r2SCAN meta-GGA run on Nb2B3Sb (space group Cmmm, no. 65) finished: unit cell volume = 338.2 Å³, number of atoms in the cell = 24, volume per atom = 14.09 Å³
r2SCAN+rVV10 run on Sr4InSnN2 (space group Amm2) finished: unit cell volume (Z = 2) = 404.8 Å³, volume per atom = 25.30 Å³
DFT (PBEsol) run on Sr3NbFe2Se9 (space group P-3m1, no. 164) finished: unit cell volume (Z = 1) = 351.1 Å³
BEEF-vdW run on Sr2SI2 (space group R-3m, no. 166) finished: unit cell volume (hexagonal axes, 15 atoms) = 598.4 Å³, volume per atom = 39.90 Å³
HSE06 hybrid DFT run on LuAg2 (space group I4/mmm, no. 139) finished: unit cell volume (Z = 2) = 123.7 Å³
r2SCAN+rVV10 run on Tl2HBr3 (space group C2/c, no. 15) finished: unit cell volume = 696.7 Å³, number of formula units Z = 4
DFT (PBEsol) run on Co2PtNi (space group R3m) finished: unit cell volume (hexagonal axes) = 142.4 Å³, number of formula units Z = 3
r2SCAN meta-GGA run on ZrNH (space group P4/nmm, no. 129) finished: unit cell volume (Z = 2) = 70.05 Å³
optB86b-vdW run on TlInI2 (space group Amm2, no. 38) finished: unit cell volume = 301.3 Å³, number of formula units Z = 2
r2SCAN meta-GGA run on Pd2SbAs2P (space group P2/c, no. 13) finished: unit cell volume = 504.0 Å³, number of formula units Z = 4
MACE-MPA-0 (machine-learned potential) run on YAgOSe (space group R3m, no. 160) (remark: doubtful: it relaxed to a cell whose proportions differ from the given one's by over 8%) finished: unit cell volume (hexagonal axes) = 236.2 Å³, number of formula units Z = 3, volume per atom = 19.68 Å³
PET-OMAD-S+D3(BJ) (machine-learned potential) run on Ag2HgSnSeS3 (space group Cm, no. 8) finished: unit cell volume = 380.9 Å³, number of formula units Z = 2
rMS-RPBEl run on LiZn2AlO4 (space group I-42m) finished: unit cell volume = 182.2 Å³, number of formula units Z = 2
r2SCAN+rVV10 run on ZnGa2HfS6 (space group C2/m, no. 12) finished: unit cell volume = 867.2 Å³, number of formula units Z = 4
r2SCAN+rVV10 run on ZrTiWTe6 (space group P-31c, no. 163) finished: unit cell volume (18 atoms) = 498.5 Å³
DFT (PBEsol) run on Pt3CoAl4 (space group R3, no. 146) finished: unit cell volume (hexagonal axes) = 332.2 Å³, number of formula units Z = 3
r2SCAN meta-GGA run on MgBeSn2As4 (space group I-4, no. 82) finished: unit cell volume = 397.0 Å³, number of atoms in the cell = 16, volume per atom = 24.82 Å³
r2SCAN+rVV10 run on RuMo2Te4 (space group P-1, no. 2) finished: unit cell volume (14 atoms) = 352.7 Å³
r2SCAN+U run on RbMnPO4 (space group P2_1, no. 4) finished: unit cell volume (Z = 4) = 448.0 Å³
r2SCAN meta-GGA run on RhP2 (rhodium diphosphide) (space group Pnnm, no. 58) finished: unit cell volume (Z = 2) = 91.50 Å³
PET-MAD-S 1.6 (machine-learned potential) run on Pd8Bi3P (space group Cm, no. 8) (remark: doubtful: it relaxed to a cell whose proportions differ from the given one's by over 8%) finished: unit cell volume (Z = 2) = 435.5 Å³
PET-OMAD-S (machine-learned potential) run on NbMoRu2 (space group P4/mmm, no. 123) finished: unit cell volume = 59.54 Å³, number of formula units Z = 1
DFT (PBEsol) run on FeCo3Ni (space group Pmm2, no. 25) (remark: not the ground state) finished: unit cell volume = 103.6 Å³, number of atoms in the cell = 10
r2SCAN meta-GGA run on Nb2FeB2 (space group Pbam) finished: unit cell volume = 229.8 Å³, number of atoms in the cell = 20, volume per atom = 11.49 Å³